Computed values

According to r²SCAN, tetragonal Ru5Nb3B2 (P4/mbm) has an imaginary part of the interband dielectric function at 3 eV of 33 and an imaginary part of the interband dielectric function at 5 eV of 17. At the r²SCAN level, monoclinic SnZnPt6Ba2 (C2/m) shows an imaginary part of the interband dielectric function at 0.5 eV of 44, an imaginary part of the interband dielectric function at 0.75 eV of 31, an imaginary part of the interband dielectric function at 1 eV of 19, an imaginary part of the interband dielectric function at 1.25 eV of 19, an imaginary part of the interband dielectric function at 1.5 eV of 20 and an imaginary part of the interband dielectric function at 2 eV of 21. According to r²SCAN, tetragonal Ru3V2 (I4/mmm) has an imaginary part of the interband dielectric function at 0.5 eV of 63, an imaginary part of the interband dielectric function at 0.75 eV of 82, an imaginary part of the interband dielectric function at 1 eV of 77, an imaginary part of the interband dielectric function at 1.25 eV of 54, an imaginary part of the interband dielectric function at 1.5 eV of 47 and an imaginary part of the interband dielectric function at 2 eV of 52. According to r²SCAN, HfV2H4 (I41/a) has an imaginary part of the interband dielectric function at 0.5 eV of 68, an imaginary part of the interband dielectric function at 0.75 eV of 48, an imaginary part of the interband dielectric function at 1 eV of 39, an imaginary part of the interband dielectric function at 1.25 eV of 31, an imaginary part of the interband dielectric function at 1.5 eV of 27 and an imaginary part of the interband dielectric function at 2 eV of 26. At the r²SCAN level, tetragonal GaZr4Si (P4/mcc) shows an imaginary part of the interband dielectric function at 3 eV of 13 and an imaginary part of the interband dielectric function at 5 eV of 8.9. At the r²SCAN level, CeIr5 (P6/mmm) shows an imaginary part of the interband dielectric function at 0.5 eV of 148, an imaginary part of the interband dielectric function at 0.75 eV of 90, an imaginary part of the interband dielectric function at 1 eV of 87, an imaginary part of the interband dielectric function at 1.25 eV of 66, an imaginary part of the interband dielectric function at 1.5 eV of 44 and an imaginary part of the interband dielectric function at 2 eV of 24. At the r²SCAN level, Nb2InB (R-3m) shows an imaginary part of the interband dielectric function at 0.5 eV of 56, an imaginary part of the interband dielectric function at 0.75 eV of 45, an imaginary part of the interband dielectric function at 1 eV of 32, an imaginary part of the interband dielectric function at 1.25 eV of 27, an imaginary part of the interband dielectric function at 1.5 eV of 25 and an imaginary part of the interband dielectric function at 2 eV of 20. According to r²SCAN, tetragonal SnPd2SrSi (P4/nmm) has an imaginary part of the interband dielectric function at 3 eV of 4.3 and an imaginary part of the interband dielectric function at 5 eV of 7.1. At the r²SCAN level, tetragonal In4Mg5 (I4/mmm) shows an imaginary part of the interband dielectric function at 0.5 eV of 166, an imaginary part of the interband dielectric function at 0.75 eV of 87, an imaginary part of the interband dielectric function at 1 eV of 55, an imaginary part of the interband dielectric function at 1.25 eV of 48, an imaginary part of the interband dielectric function at 1.5 eV of 48 and an imaginary part of the interband dielectric function at 2 eV of 18. According to r²SCAN, tetragonal Zn8Hf (I4/mmm) has an imaginary part of the interband dielectric function at 3 eV of 19 and an imaginary part of the interband dielectric function at 5 eV of 6.1. According to r²SCAN, cubic NiMn3 (Fm-3m) has an imaginary part of the interband dielectric function at 3 eV of 20 and an imaginary part of the interband dielectric function at 5 eV of 7.0. At the r2SCAN+rVV10 level, orthorhombic Pd2Ba3P2 (Immm) shows an imaginary part of the interband dielectric function at 0.5 eV of 3.4, an imaginary part of the interband dielectric function at 0.75 eV of 4.7, an imaginary part of the interband dielectric function at 1 eV of 6.8, an imaginary part of the interband dielectric function at 1.25 eV of 13, an imaginary part of the interband dielectric function at 1.5 eV of 9.9 and an imaginary part of the interband dielectric function at 2 eV of 12.